First-principles data

Mg5Bi (R32), (10-10) surface, 9.6 Å film; HSE06; density of states within about 0.2 eV of the Fermi energy 0.406 states/eV per atom
IrCu3Al3 (R3m); OFR2; density of states within about 0.2 eV of the Fermi energy 0.356 states/eV per atom
W2MnS4Se2 (P3m1); r2SCAN+rVV10 (remark: not the ground state); density of states within about 0.2 eV of the Fermi energy 0.156 states/eV per atom; degree of spin polarisation around EF 78.28 %; highest spin magnetic moment among all atomic sites 3.315 Bohr magnetons
tetragonal ZnTiMg (P4/nmm), fixed MgHfZn cell; r2SCAN; density of states within about 0.2 eV of the Fermi energy 0.660 states/eV per atom; direction-averaged Drude plasma frequency 3.669 eV; free-carrier plasma energy in the ab plane 4.162 eV; Drude plasma energy ħω_p along the c axis 2.399 eV; bulk resistivity × MFP, directional mean 15.57 10⁻¹⁶ Ω m²; basal-plane resistivity scaling figure of merit (ρ0λ) 12.40 10⁻¹⁶ Ω m²
(100) tetragonal Co2CaBP surface (I4mm), 3.6 Å thick film; r2SCAN; density of states within about 0.2 eV of the Fermi energy 0.978 states/eV per atom
LaPdZnGe2 (I-4m2), +2% biaxial strain in the (110) plane; LDA+SOC; density of states within about 0.2 eV of the Fermi energy 0.266 states/eV per atom
rhombohedral Ga4Zn5Au (R-3m); HSE06; density of states within about 0.2 eV of the Fermi energy 0.249 states/eV per atom
tetragonal In3AuTi4 (P4/mmm), fixed Zr4AuIn3 cell; LDA; density of states within about 0.2 eV of the Fermi energy 1.120 states/eV per atom
rhombohedral SnNi3Ca2 (R-3m); HISS+SOC; density of states within about 0.2 eV of the Fermi energy 0.270 states/eV per atom
tetragonal CoPtSi (P4/nmm); optB86b-vdW; density of states within about 0.2 eV of the Fermi energy 0.806 states/eV per atom
Mo2Co3Ni3 (P-6m2), on the lattice of Mo2Ru3Ni3; PBEsol; density of states within about 0.2 eV of the Fermi energy 1.148 states/eV per atom
VIr2Co (Pmmn); vdW-DF-cx; density of states within about 0.2 eV of the Fermi energy 0.845 states/eV per atom
SrMnRhGe2, (100) film, about 8 Å thick, with Cu for the outermost Mn; r2SCAN; density of states within about 0.2 eV of the Fermi energy 0.414 states/eV per atom; degree of spin polarisation around EF 10.57 %; highest spin magnetic moment among all atomic sites 3.652 Bohr magnetons
cubic PtRu (Pm-3m); r2SCAN; density of states within about 0.2 eV of the Fermi energy 1.352 states/eV per atom; avg. Fermi velocity vF 4.237 10⁵ m/s
(100) tetragonal RuMnCaSi2 surface (I-4m2), 7.9 Å thick film; HISS; density of states within about 0.2 eV of the Fermi energy 0.337 states/eV per atom; degree of spin polarisation around EF 2.82 %; highest spin magnetic moment among all atomic sites 4.136 Bohr magnetons